Simulation summary

compound & space group & functional & remark & Pugh's ratio B/G & speed of longitudinal sound waves [km/s] & sound velocity v$_T$ (shear mode) [km/s] & mean acoustic wave velocity [km/s] & Θ$_D$ [K] & κ$_{ph}$,min [W/(m·K)] \\
\hline
V2Pd4Au3 & C2/m & r2SCAN & metallic, and in good metals electrons carry most of the heat & 2.90 & 4.25 & 2.06 & 2.32 & 276 & 0.75 \\
SrSn3Te4 & P4/mmm & r2SCAN+rVV10 & - & 2.09 & 3.37 & 1.82 & 2.03 & 188 & 0.38 \\